First-principles data

Crystal, Space group, Case, Theory, Phonon frequency below which 50% of the heat is carried for a grain size of 100 nm [1/cm], Phonon frequency below which 90% of the heat is carried for a grain size of 100 nm [1/cm]
RbPt₂S₃, No. 166, temp. 300 K, r2SCAN meta-GGA, 69, 172
CuIn₅Se₄S₄, No. 111, temp. 300 K, r2SCAN+rVV10, 41, 75
NaLiS, No. 129, temp. 600 K, r2SCAN meta-GGA, 106, 353
MnInAlS₄, No. 82, temp. 600 K, r2SCAN meta-GGA, 48, 98
NaVSi₂O₆, No. 15, temp. 600 K, r2SCAN+U, 107, 478
K2GeAs2, Ibam, at 300 K, r2SCAN+rVV10, 44, 166
CuMn₂(PO₄)₂, No. 2, temp. 600 K, r2SCAN+U, 73, 200
gadolinium molybdate (Gd₂Mo₃O₁₂), No. 32, temp. 300 K, r2SCAN meta-GGA, 31, 229
Cu3TaTeSe3, R3m, at 600 K, r2SCAN meta-GGA, 36, 63
Zn₂NiSeO₆, No. 15, temp. 600 K, r2SCAN+U, 68, 171
AgHf2TeO8, Cmmm, at 300 K, r2SCAN meta-GGA, 99, 263
scheelite-type sodium periodate, -, temp. 300 K, r2SCAN meta-GGA, 56, 254